DFT results

| crystal | space group | case | theory | remark | result |
|---|---|---|---|---|---|
| CuPt9Sn2 | P4/mmm | neutral Cu_Pt (site 3 of 4), 24 atoms/cell | HISS | - | density of states within about 0.4 eV of the Fermi level 0.444 states/eV per atom |
| Br6InNa2Tl3 | C2/m | - | r²SCAN+rVV10 | - | electron mass (at 4° from c) 0.37 m_e; electron mass (along b) 0.38 m_e; electron mass (at 4° from the normal to the bc plane) 0.48 m_e |
| Ba3Ga3Zn2 | Cmcm | - | r2SCAN | - | absorption of a small sphere in water (400 to 700 nm) 15 μm²/μm³; absorption of a small sphere in water (700 to 1350 nm) 6.3 μm²/μm³ |
| Br2Cl3IK2S | Fmm2 | - | r2SCAN | without LO-TO splitting | highest zone-center phonon 321 cm-1 |
| Co4Cu3O12Zr | Im-3 | - | r²SCAN+U | - | shear modulus 124 GPa; Young's modulus 319 GPa; Poisson ratio 0.29; density 6.66 g/cm³; hydrostatic bulk modulus 248 GPa; universal anisotropy index 0.02 |
| InMg4Sn3Sr2 | P-4m2 | - | r2SCAN | - | mean Bader basin volume (Sr) 22.5 Å³; mean Bader basin volume (Mg) 8.4 Å³; mean Bader basin volume (In) 40.5 Å³; mean Bader basin volume (Sn) 53.0 Å³ |
| Li2ReBr6 | P-31m | sheet, 1 layer | r²SCAN+rVV10 | not the ground state | surface ionization energy 6.81 eV |
| C7H5CuN5O3 | P-1 | - | r²SCAN+rVV10 | - | bulk over shear modulus 2.19; longitudinal sound speed 3.87 km/s; transverse sound speed 2.06 km/s; mean sound speed 2.30 km/s; Debye temperature 315 K; minimum lattice thermal conductivity 0.94 W/(m K) |